Computed values

1. LuIr₃B₂ (P6/mmm, #191): r2SCAN meta-GGA interband ε2 (0.5 eV) 73, interband ε2 (0.75 eV) 36, interband ε2 (1 eV) 26, interband ε2 (1.25 eV) 19, interband ε2 (1.5 eV) 17, interband ε2 (2 eV) 18
2. YPu₂F₁₁ (Ibam, #72): r2SCAN+U energy above hull 48 meV/atom, density 5.62 g/cm³
3. BaTiO₃/BaHf₀.₂₅Ge₀.₇₅O₃ heterojunction, (001) orientation, at the in-plane lattice constant of SrTiO₃: a dielectric-dependent hybrid + SOC calculated first layer's gap 3.203 eV, calculated second layer's gap 3.822 eV
4. LaCoAsO6 (C2): r2SCAN+U electron mass (at 14° from [101]) 4.9 m_e, electron mass (at 11° from [10−1]) 15 m_e
5. Ba₂PtIrO₆ (C2/m, #12): r2SCAN meta-GGA energy above hull 53 meV/atom, cohesive energy 5.12 eV/atom, density 8.49 g/cm³
6. TaSb₃S₈ (R-3m, #166): r2SCAN+rVV10 elastic constant (C11) 123 GPa, elastic constant (C12) 36.3 GPa, elastic constant (C13) 10.2 GPa, elastic constant (C33) 31.6 GPa, elastic constant (C44) 8.3 GPa, elastic constant (C14) 2.6 GPa
7. Sr₃P₂O₂S₆ (P-3m1, #164): r2SCAN meta-GGA energy above hull 53 meV/atom, cohesive energy 4.54 eV/atom, density 3.10 g/cm³
8. RbBS₃ (P2₁/c, #14): r2SCAN meta-GGA shear modulus 10.8 GPa, Young's modulus 27.3 GPa, Poisson ratio 0.26, density 2.67 g/cm³, hydrostatic bulk modulus 16.9 GPa, universal anisotropy index 2.6
9. Tc8N (P-3m1): r2SCAN meta-GGA resistivity times mean free path along worst axis 9.45 ×10⁻¹⁶ Ω m²
10. Ta₂NbB₂(201) surface (Cmmm, #65): r2SCAN meta-GGA work function 4.46 eV
11. HfTi2SiC4 (P3m1), +1.6% biaxial strain in the (0001) plane: TM calculated smallest direct gap 0.972 eV
12. HfZr₄In (P4/mmm, #123): rMS-RPBEl volume 22.8 Å³ per atom
13. SeO2 (P212121), at 1 GPa: rev-vdW-DF2 calculated smallest direct gap 3.221 eV
14. Na₂PdSe₂ (Cmc2₁, #36), holes: r2SCAN + SOC (remark: The undoped crystal's own electrons and holes change the coefficient by 10 μV/K or more up to 10¹⁹ per cm³ at 900 K, and the second set's often at heavier doping and lower temperature too. Those values, of which some even have their sign reversed, hang on the gap, and on giving electrons and holes the same relaxation time. r2SCAN usually makes a gap too narrow. HSE06 gives these bands a gap of 1.54 eV) Seebeck coefficient at 300 K (doping 1e+18 per cm³) 584 μV/K, Seebeck coefficient at 300 K (doping 1e+19 per cm³) 388 μV/K, Seebeck coefficient at 300 K (doping 1e+20 per cm³) 207 μV/K, Seebeck coefficient at 300 K (doping 1e+21 per cm³) 90 μV/K
15. Sr₃Pd₄In₄ (Immm, #71): r2SCAN meta-GGA permittivity at 633 nm (ε1) -8.1, permittivity at 633 nm (ε2) 11
16. C15H11NO2 (P21): r2SCAN+rVV10 electron density of states mass 3.5 m_e, effective density of conduction states at 300 K 1.7e+20 per cm³, distance to the next conduction band 0.09 eV, hole mass 20 m_e, hole density of states mass 15 m_e, effective density of valence states at 300 K 1.4e+21 per cm³